Crystal; Symmetry; Functional; Remark; Result
LuAG (lutetium aluminium garnet); -; r²SCAN; -; average volume per atom 10.5 Å³ per atom
BaRh2Si9; #15; r²SCAN + SOC; The undoped crystal's own electrons and holes change the coefficient by 10 μV/K or more up to 10¹⁹ per cm³ at 300 K, up to 10²⁰ at 600 K and up to 10²⁰ at 900 K, and the second set's often at heavier doping and lower temperature too. Those values hang on the gap, and on giving electrons and holes the same relaxation time. HSE06 gives these bands a gap of 0.33 eV; "σ/τ (undoped, 300 K) 0.22 ×10¹⁸ per Ω m s; σ/τ (undoped, 600 K) 2.2 ×10¹⁸ per Ω m s; σ/τ (undoped, 900 K) 5.6 ×10¹⁸ per Ω m s"
KRhTeO6; #149; r²SCAN; -; average volume per atom 15.5 Å³ per atom
LaMgSb2; #129; r²SCAN+rVV10; -; "plasma frequency ωp 3.60 eV; rms electron group velocity at EF 6.24 ×10⁵ m/s; electrical resistivity times electron MFP 26.1 ×10⁻¹⁶ Ω m²; minimum plasma frequency 2.33 eV; largest principal plasma frequency 4.10 eV; resistivity–mean free path product along the best axis 21.8 ×10⁻¹⁶ Ω m²"
niobium(III) nitride; #109; r²SCAN; without LO-TO splitting; highest optical phonon frequency at Γ 585 cm^-1
a-Al0.9B0.1O1.5/4H-SiC stack; -; r²SCAN with hybrid band edges; "a learned potential made the glass; this method failed a lab check: barrier for electrons"; conduction band discontinuity (Al0.9B0.1O1.5 relative to 4H-SiC) 1.198 eV
K2Mn3V2O8(CO3); #176; r²SCAN+U; -; "Pugh ratio (K/G) 2.24; vl 5.96 km s⁻¹; transverse acoustic velocity 3.15 km s⁻¹; average sound velocity 3.52 km s⁻¹; TD 438 K; amorphous limit of the lattice thermal conductivity 1.2 W m-1 K-1"
Sr4Pd2Zn; #8; r²SCAN; -; "⟨q_Bader⟩(Sr) 1.18 e; ⟨q_Bader⟩(Pd) -1.72 e; ⟨q_Bader⟩(Zn) -1.29 e"